Simulation summary

TiZr2HfS8 [Pm] by HSE06+D3 => unit-cell volume (12 atoms) 266.0 Å³
InSc4BAs6 [P3m1] by r2SCAN+rVV10 => unit-cell volume 291.2 Å³, number of formula units Z 1
Be3HgTe4 [C2] by HSEsol => volume of the conventional unit cell (32 atoms) 779.8 Å³
La5YO9 [P3m1] by MACE-MPA-0 (machine-learned potential) => conventional cell volume (Z = 1) 241.3 Å³
Nb2O3Br3 [C2] by r2SCAN+rVV10 => unit-cell volume (Z = 4) 679.4 Å³, volume per atom 21.23 Å³
β-MgAgSb [P4/nmm] by GGA-PBEsol => unit cell volume (Z = 2) 130.2 Å³
Cd3Se2Te [Imm2] by GGA-PBE => volume of the conventional unit cell (Z = 2) 378.6 Å³, volume per atom 31.55 Å³
AlGaCaS4 [P4/nbm] by r²SCAN => unit cell volume (Z = 2) 309.5 Å³, volume per atom 22.11 Å³
LaCuOSe [P4/nmm] by BEEF-vdW => volume of the unit cell 150.0 Å³, number of atoms in the cell 8
Sn3Hf2S6Se4 [P3m1] by HSE06+D3 => conventional cell volume (15 atoms) 365.1 Å³
zircon-type ScVO4 [I41/amd] by HSE => conventional cell volume (Z = 4) 279.8 Å³
AlZrPd2 [R-3m] by r²SCAN => volume of the unit cell (hexagonal axes, 36 atoms) 612.0 Å³
TaFe2 [P63/mmc] by r2SCANh => cell volume V (12 atoms) 166.2 Å³
CoPd3GeSi3 [Pm] by PET-OMat-S (machine-learned potential) => unit cell volume (Z = 1) 116.7 Å³, volume per atom 14.59 Å³
B2 TiRu [Pm-3m] by GGA-PBE => volume of the unit cell 29.24 Å³, number of atoms in the cell 2, volume per atom 14.62 Å³
BiSr2SbO6 [R-3] by r²SCAN => volume of the unit cell (hexagonal axes) 444.0 Å³, number of atoms in the cell 30
pyrite-type OsS2 [Pa-3] by GGA-PBE => unit cell volume 181.8 Å³, number of atoms in the cell 12, volume per atom 15.15 Å³
Pd3Sc2Ca [P4/mmm] by r²SCAN => unit cell volume (6 atoms) 115.0 Å³
AlWTi [Fmm2] by PET-MAD-S 1.6 (machine-learned potential) => volume of the conventional unit cell 573.8 Å³, number of atoms in the cell 36
BiBr2Cl [C2/m] by HSE06+D3 => cell volume 529.8 Å³, number of atoms in the cell 16
CaSnO3 [I4/mcm] by r²SCAN => cell volume V 252.1 Å³, number of formula units Z 4, volume per atom 12.60 Å³
Rh6MgGe4 [P-6m2] by r²SCAN => volume of the unit cell 165.6 Å³, number of atoms in the cell 11
IrCoLa [C2/m] by r²SCAN => unit cell volume (Z = 4) 217.3 Å³
InRbS2 [C2/c] by r2SCAN+rVV10 => conventional cell volume 1884 Å³, number of atoms in the cell 64